Calculated properties

Formula & Space group & System & Method & Remark & Result \\
\hline
Li4MgReO6 & C2, no. 5 & - & r²SCAN & - & E above hull 24 meV per atom; cohesive energy (E_coh) 4.95 eV atom⁻¹; D_calc 5.18 g/cm³; SOC-corrected formation energy -2.227 eV atom⁻¹ \\
vertical MoTe2/GeSe heterostructure of monolayers & - & - & r²SCAN+rVV10 with HSE06 band edges & - & conduction-band edge of MoTe2 above that of GeSe -0.571 eV \\
LiCl(100)/K3AuO(110) stack, fit 2 & - & - & r²SCAN+rVV10 & - & work of separation (WoS) 0.398 J m-2; minimum interfacial distance 1.75 Å; interfacial dipole energy 1.27 eV \\
Co2CrV3(PO4)6 & P1, no. 1 & - & r²SCAN+U & - & Nv at 300 K 5.3e+20 cm^-3; separation of the two highest valence bands in the VBM spin channel 0.16 eV; ΔE to VB top of opposite spin 1.73 eV \\
silver gallate & R3m, no. 160 & - & r²SCAN & - & powder SHG coefficient 21.4 pm/V; maximum second-order NLO coefficient d for co-polarized fundamental and SH waves 30.3 pm/V; Miller's rule coefficient Δ 0.222 pm/V \\
AgGe2AsS6 & C2/c, no. 15 & - & r²SCAN & - & electric field gradient Vzz at Ag -15.3 ×10²¹ V/m²; electric field gradient asymmetry η at the silver nucleus 0.63; electric field gradient Vzz at Ge 5.26 ×10²¹ V/m²; electric field gradient asymmetry η at the germanium nucleus 0.29; Ge quadrupolar coupling constant CQ (absolute value) 24.9 MHz; position of the highest-frequency peak in the germanium NQR spectrum 4.12 MHz \\
Ca8N4S & F-43m, no. 216 & - & r²SCAN & - & effective e33 along the optimum direction 0.54 C/m2; longitudinal d_max 9.8 pC/N; largest shear piezoelectric modulus d 16.9 pC/N; abs(dh) 0.0 pC/N; maximum longitudinal g coefficient 68.7 mV m/N; (k_t²)_max 2.3 % \\
CaPdGa2Al4 & P4/mmm, no. 123 & - & r²SCAN & - & rigidity modulus 47.2 GPa; Young's modulus 120 GPa; Poisson's ratio (μ) 0.27; D_calc 4.41 g/cm³; incompressibility K 85.5 GPa; AU 0.51 \\
Y2BeO4 & Pnma & - & HSE06 & - & computed energy gap 5.8 eV \\
amorphous Si-B-O-N (cation ratio Si:B = 78:22, N/(N+O) = 0.3) & - & - & r²SCAN+rVV10 & a learned potential made the glass & material density 2.335 g/cm³; Young's modulus 91.7 GPa; mean coordination of the cations 3.75; avg. bond length 1.623 Å; formation energy -2.22 eV atom⁻¹ \\
LaV(PO4)2 & C2 & at 600 K & r²SCAN+U & - & phonon frequency below which 50% of the heat is carried for a grain size of 100 nm 100 cm⁻¹; phonon frequency below which 90% of the heat is carried for a grain size of 100 nm 529 cm⁻¹ \\
(11-20)-oriented Cd2ZnS2Te surface & P3m1, no. 156 & 4.1 Å slab & LDA & doubtful: it includes the strain energy of another functional's geometry & surface energy per unit area 0.4 J m-2 \\